DFT results

Task: estimate the HSE06 result for FeTa<sub>2</sub>S<sub>6</sub> [C2/m, No. 12] (remark: other calculations of this phase find no net moment).
Answer: net moment per formula unit 2.01 μB

Q: What does HSE06 give for Cu<sub>2</sub>BeS<sub>2</sub> [I-42d, No. 122]?
A: The net moment per formula unit is 0.00 μB.

Q: What does HSE06 give for Co<sub>5</sub>Pt<sub>6</sub> [Immm, No. 71] (remark: doubtful: it relaxed to a cell whose proportions differ from the given one's by over 8%; another spin order may be lower)?
A: The net moment per formula unit is 13.56 μB.

Q: What does r2SCAN+D4 give for MoO3·H2O [C2]?
A: The net moment per formula unit is 0.00 μB.

Q: What does r2SCAN+rVV10 give for LaPd3Se4 [Pm-3n]?
A: The net moment per formula unit is 0.00 μB.

Task: estimate the r2SCAN result for Cs<sub>6</sub>Rb<sub>2</sub>HfSnO<sub>8</sub> [P1, No. 1].
Answer: net moment per formula unit 0.00 μB

Task: estimate the LDA result for MnS<sub>2</sub> [P4<sub>2</sub>/mnm, No. 136].
Answer: net moment per formula unit 0.00 μB

Task: estimate the r2SCAN result for Ti3CN2 [Immm].
Answer: net moment per formula unit 0.00 μB

Task: estimate the PBEsol result for Rb3Cr3Te5S [Cm] (remark: another spin order may be lower).
Answer: net moment per formula unit 9.0 μB

Q: What does WC give for LaMn<sub>2</sub>Ni<sub>3</sub> [P6/mmm, No. 191]?
A: The net moment per formula unit is 7.29 μB.

Task: estimate the LDA+U result for CuIn<sub>2</sub>SnO<sub>6</sub> [P-6m2, No. 187] (remark: another spin order may be lower).
Answer: net moment per formula unit 1.12 μB

Task: estimate the r2SCAN result for CsAu<sub>3</sub>In<sub>4</sub> [P4/mmm, No. 123].
Answer: net moment per formula unit 0.00 μB